InPbS4Ti (Pnma) / DFT (r2SCAN) / cell volume V (28 atoms): 591.6 Å³
SSe7SnZr3 (P3m1) / PET-OMat-S+D3(BJ) (machine-learned potential) / cell volume V: 293.4 Å³ / number of formula units Z: 1
MgPt2Ru2Ti3 (P4/nmm) / DFT (PBE) / cell volume V: 243.8 Å³ / number of atoms in the cell: 16 / volume per atom: 15.24 Å³
Ti3Pt2CoAl3 (P-62m) / DFT (PBEsol) / cell volume V: 133.4 Å³ / number of formula units Z: 1
BiNbO6Pb2 (R3) / hybrid DFT (HSE06) / cell volume V (hexagonal axes): 493.2 Å³ / number of formula units Z: 3
L10 AgSbTe2 / DFT (PBE) / cell volume V (Z = 1): 114.5 Å³
HgI4Pb (R-3m) / PBE+rVV10L / cell volume V (hexagonal axes): 720.8 Å³ / number of atoms in the cell: 18
LaFeRhGe2 (I-4m2) / DFT (r2SCAN) / cell volume V: 185.9 Å³ / number of atoms in the cell: 10
Mg3Al4Mo(HPO4)4(PO4)4·8H2O (P1) / PBE0 / cell volume V: 783.6 Å³ / number of formula units Z: 1
Bi2Hg3Sb2 (R-3m) / r2SCAN+D4 / cell volume V (hexagonal axes): 640.1 Å³ / number of atoms in the cell: 21
YNiAlGa (Cmc21) / DFT (r2SCAN) / cell volume V (Z = 4): 278.8 Å³
Co5MnZn2 (I4/mmm) / DFT (r2SCAN) / cell volume V: 186.6 Å³ / number of atoms in the cell: 16
Cl6KRbZr (I-4) / PET-OMAD-S+D3(BJ) (machine-learned potential) / cell volume V: 470.4 Å³ / number of atoms in the cell: 18 / volume per atom: 26.13 Å³
CHf2Se (R3m) / MACE-MPA-0 (machine-learned potential) / cell volume V (hexagonal axes, 12 atoms): 191.0 Å³ / volume per atom: 15.91 Å³
C6H8CdN6O6 (P2_1/c) / r2SCAN+rVV10 / cell volume V: 535.1 Å³ / number of formula units Z: 2
double perovskite Ba2MnO6W / MS2 (remark: not the ground state) / cell volume V (40 atoms): 549.0 Å³
InKO6Te2 (Pnma) / DFT (PBE) / cell volume V (40 atoms): 696.8 Å³ / volume per atom: 17.42 Å³
AlGaPSb (R3m) / PET-MAD-S 1.6 (machine-learned potential) / cell volume V (hexagonal axes): 298.0 Å³ / number of formula units Z: 3
Zr2Ni2In (Cmmm) / DFT (PBEsol) / cell volume V (10 atoms): 172.1 Å³ / volume per atom: 17.21 Å³
tetragonal TlSe (I4/mcm) / r2SCAN+rVV10 / cell volume V: 452.3 Å³ / number of formula units Z: 8
I5La2 (P2_1/m) / MACE-MPA-0 (machine-learned potential) (remark: doubtful: it relaxed to a cell whose proportions differ from the given one's by over 8%) / cell volume V (Z = 2): 637.4 Å³
chalcopyrite ZnGeP2 (I-42d) / hybrid DFT (HSE06) / cell volume V: 321.8 Å³ / number of atoms in the cell: 16
AlBNP (P3m1) / DFT (PBEsol) / cell volume V: 45.73 Å³ / number of formula units Z: 1
Cl3Te (Cm) / HSE06+D3 / cell volume V: 518.5 Å³ / number of formula units Z: 4
Ba2NbO6Sb (C2/m) / r2SCAN+D3(BJ)-ATM / cell volume V: 304.6 Å³ / number of atoms in the cell: 20 / volume per atom: 15.23 Å³
AlAs4Ga4Sb (R3m) / GFN1-xTB (tight binding) / cell volume V (hexagonal axes): 736.3 Å³ / number of atoms in the cell: 30
ClF4NO (I4cm) / PET-OMAD-S+D3(BJ) (machine-learned potential) / cell volume V: 391.0 Å³ / number of atoms in the cell: 28
Al6CaSc (P4/mmm) / DFT (PBEsol) / cell volume V: 144.2 Å³ / number of formula units Z: 1 / volume per atom: 18.03 Å³
LaNi2O3(NO2) (I-42m) / r2SCAN+U / cell volume V: 504.4 Å³ / number of formula units Z: 4
Al4F15Pd (C2) / DFT (r2SCAN) / cell volume V (Z = 4): 880.8 Å³
NaCl-type TeZn / DFT (r2SCAN) / cell volume V (8 atoms): 187.4 Å³ / volume per atom: 23.42 Å³
CrPt6Y (P4/mmm) / PET-OMat-S (machine-learned potential) / cell volume V: 130.1 Å³ / number of formula units Z: 1 / volume per atom: 16.26 Å³